{"compound": "fluorite-type CaF2", "system": "B diffusing interstitially, singly negative, unpaired electrons: 2", "method": "HSE06 hybrid DFT", "3D migration barrier [eV]": 1.14}